Computed values

[r²SCAN+U] sodium iron double molybdate (NaFeMo2O8) in C2/c, no. 15: isochoric heat capacity (50 K) = 48 J/(mol K), isochoric heat capacity (100 K) = 113 J/(mol K), isochoric heat capacity (200 K) = 187 J/(mol K), isochoric heat capacity (298 K) = 226 J/(mol K), isochoric heat capacity (600 K) = 272 J/(mol K), isochoric heat capacity (1000 K) = 289 J/(mol K)
[DFT (r2SCAN)] Mg5Ag2In4 in Pbam: energy above hull = 6 meV/atom, cohesive energy = 2.32 eV/atom, states at Fermi level = 0.34 per eV per atom, unenhanced Sommerfeld coefficient = 8.8 mJ/(mol K²), density = 5.66 g/cm³
[PBEsol+DMFT] Ru3Pt2Ag in Cm, no. 8: electronic heat capacity coefficient γ = 19.140 mJ/(mol K²)
[r²SCAN+U] CoSn2O5 in Cmcm, no. 63: isochoric heat capacity (50 K) = 21.6 J/(mol K), isochoric heat capacity (100 K) = 63.2 J/(mol K), isochoric heat capacity (200 K) = 121.6 J/(mol K), isochoric heat capacity (298 K) = 152.0 J/(mol K), isochoric heat capacity (600 K) = 184.8 J/(mol K), isochoric heat capacity (1000 K) = 193.6 J/(mol K)
[r²SCAN+U] orthorhombic lanthanum ferrite (LaFeO3): isochoric heat capacity (50 K) = 16.5 J/(mol K), isochoric heat capacity (100 K) = 45.0 J/(mol K), isochoric heat capacity (200 K) = 84.0 J/(mol K), isochoric heat capacity (298 K) = 102.0 J/(mol K), isochoric heat capacity (600 K) = 118.0 J/(mol K), isochoric heat capacity (1000 K) = 122.0 J/(mol K)
[PBEsol+DMFT] TaNbVN3 in P3: electronic heat capacity coefficient γ = 4.014 mJ/(mol K²)
[DFT (r2SCAN)] Ti3NbMn8 in P3m1, no. 156: energy above hull = 0.0 meV/atom, cohesive energy = 3.97 eV/atom, states at Fermi level = 0.52 per eV per atom, unenhanced Sommerfeld coefficient = 14.6 mJ/(mol K²), density = 6.52 g/cm³
[r²SCAN+rVV10] Ca2ScZrSb4 in P2/m, no. 10: energy above hull = 25 meV/atom, cohesive energy = 4.25 eV/atom, states at Fermi level = 0.27 per eV per atom, unenhanced Sommerfeld coefficient = 5.12 mJ/(mol K²), density = 5.19 g/cm³, formation energy with spin-orbit coupling = -1.034 eV/atom
[DFT (r2SCAN)] TiRhGa3 in Pm-3m, no. 221: energy above hull = 68 meV/atom, cohesive energy = 4.27 eV/atom, states at Fermi level = 0.56 per eV per atom, unenhanced Sommerfeld coefficient = 6.60 mJ/(mol K²), density = 7.88 g/cm³
[PBEsol+DMFT] SrNiCuZn in R3m: electronic heat capacity coefficient γ = 5.280 mJ/(mol K²)
[DFT (r2SCAN)] Mn2Te3 in P63/mcm, no. 193: energy above hull = 74 meV/atom, cohesive energy = 3.07 eV/atom, states at Fermi level = 0.31 per eV per atom, unenhanced Sommerfeld coefficient = 3.70 mJ/(mol K²), density = 6.30 g/cm³, formation energy with spin-orbit coupling = -0.411 eV/atom
[DFT (r2SCAN)] LaCoGa4 in Pmma, no. 51: energy above hull = 42 meV/atom, cohesive energy = 3.81 eV/atom, states at Fermi level = 0.24 per eV per atom, unenhanced Sommerfeld coefficient = 3.36 mJ/(mol K²), density = 7.38 g/cm³
[r²SCAN+rVV10] a-Ge34Sb34Te32 (remark: a learned potential made the glass): vibrational entropy at 300 K = 5.42 k_B per atom, zero-point energy = 21.4 meV/atom
[DFT (r2SCAN)] Cr2S3 in P21/m: isochoric heat capacity (50 K) = 14.0 J/(mol K), isochoric heat capacity (100 K) = 50.0 J/(mol K), isochoric heat capacity (200 K) = 94.0 J/(mol K), isochoric heat capacity (298 K) = 109.0 J/(mol K), isochoric heat capacity (600 K) = 120.5 J/(mol K), isochoric heat capacity (1000 K) = 123.0 J/(mol K)
[DFT (r2SCAN)] Eu3Ag2 in P4/mbm, no. 127: energy above hull = 2 meV/atom, cohesive energy = 2.71 eV/atom, states at Fermi level = 0.84 per eV per atom, unenhanced Sommerfeld coefficient = 9.85 mJ/(mol K²), density = 7.26 g/cm³
[DFT (r2SCAN)] RuRhIn2 in Fm-3m, no. 225: energy above hull = 59 meV/atom, cohesive energy = 4.42 eV/atom, states at Fermi level = 0.31 per eV per atom, unenhanced Sommerfeld coefficient = 2.96 mJ/(mol K²), density = 10.99 g/cm³
[PBEsol+DMFT] BaRhTeO6, (11-20)-cut slab, ~8 Å thick, indexed on the ordered crystal's axes, outermost O replaced by S: electronic heat capacity coefficient γ = 20.556 mJ/(mol K²)
[DFT (r2SCAN)] amorphous W74B26 alloy (remark: a learned potential made the glass): states at Fermi level = 0.48 per eV per atom, bare Sommerfeld coefficient = 1.3 ×10⁻⁴ k_B/K per atom
[DFT (r2SCAN)] FeCo in Cmmm, no. 65: energy above hull = 68 meV/atom, cohesive energy = 4.85 eV/atom, states at Fermi level = 0.48 per eV per atom, unenhanced Sommerfeld coefficient = 2.28 mJ/(mol K²), density = 8.38 g/cm³ [experiment: FeCo (phase not stated): density = 8.3 g/cm³ (Permendur, nominal 50% Co)]
[PBEsol+DMFT] TaRh2Al in I4/mmm: electronic heat capacity coefficient γ = 3.828 mJ/(mol K²)
[PBEsol+DMFT] TiMoCo6 in P4/mmm, no. 123: electronic heat capacity coefficient γ = 22.856 mJ/(mol K²)
[r²SCAN+DMFT at 600 K with a fixed double counting] V6Fe3B in Cmcm, no. 63, double counting: fixed, bands: r2scan, kelvin: 600: magnetic ions' share of the states at the poorer edge of the gap by DMFT, taken as 0 if there is no gap or a wide band sets it = 0.00 %, electronic heat capacity coefficient by DMFT = 58 mJ/(mol K²)
[PBEsol+DMFT] Co2NiCu3Zn3Al3 in Cmm2, no. 35: electronic heat capacity coefficient γ = 21.34 mJ/(mol K²)
[DFT (r2SCAN)] Sc3GaAl in Cmcm, no. 63: energy above hull = 83 meV/atom, cohesive energy = 4.15 eV/atom, states at Fermi level = 0.47 per eV per atom, unenhanced Sommerfeld coefficient = 5.50 mJ/(mol K²), density = 3.82 g/cm³
[harmonic phonons (r²SCAN+U, with PBEsol+U's Born charges)] Mg4NiO5 in R-3m: ratio of the lowest phonon gap's upper edge to its lower (1 if there is no gap) by r2SCAN+U = 1, zero-point energy by r2SCAN+U = 71.9 meV per atom, vibrational entropy at 298 K by r2SCAN+U = 145 J/(mol K), harmonic heat capacity at 298 K by r2SCAN+U = 186 J/(mol K)
[DFT (r2SCAN)] Ca2Rh2Sn in C2/c, no. 15: energy above hull = 3 meV/atom, cohesive energy = 4.32 eV/atom, states at Fermi level = 0.41 per eV per atom, unenhanced Sommerfeld coefficient = 4.80 mJ/(mol K²), density = 6.07 g/cm³, formation energy with spin-orbit coupling = -0.660 eV/atom
[DFT (r2SCAN)] YAgGe in P-62m: energy above hull = 0.0 meV/atom, cohesive energy = 4.34 eV/atom, states at Fermi level = 0.10 per eV per atom, unenhanced Sommerfeld coefficient = 0.72 mJ/(mol K²), density = 7.22 g/cm³
[r²SCAN+rVV10] La3YSb2 in Ibam, no. 72: energy above hull = 30 meV/atom, cohesive energy = 4.81 eV/atom, states at Fermi level = 0.58 per eV per atom, unenhanced Sommerfeld coefficient = 8.22 mJ/(mol K²), density = 6.48 g/cm³, formation energy with spin-orbit coupling = -1.039 eV/atom
[DFT (r2SCAN)] CaZn2GaSi in I-4m2: energy above hull = 89 meV/atom, cohesive energy = 2.80 eV/atom, states at Fermi level = 0.21 per eV per atom, unenhanced Sommerfeld coefficient = 2.40 mJ/(mol K²), density = 4.90 g/cm³
[PBEsol+DMFT] WNb2CN2 in Amm2: electronic heat capacity coefficient γ = 1.104 mJ/(mol K²)
[r²SCAN+U] delafossite palladium cobaltate (CoPdO2): isochoric heat capacity (50 K) = 7.6 J/(mol K), isochoric heat capacity (100 K) = 24.0 J/(mol K), isochoric heat capacity (200 K) = 51.2 J/(mol K), isochoric heat capacity (298 K) = 69.2 J/(mol K), isochoric heat capacity (600 K) = 90.0 J/(mol K), isochoric heat capacity (1000 K) = 96.0 J/(mol K)
[r²SCAN+rVV10] Ba2Sc2Bi2As in I4/mmm, no. 139: energy above hull = 66 meV/atom, cohesive energy = 4.15 eV/atom, states at Fermi level = 0.87 per eV per atom, unenhanced Sommerfeld coefficient = 14.28 mJ/(mol K²), density = 6.16 g/cm³, formation energy with spin-orbit coupling = -1.132 eV/atom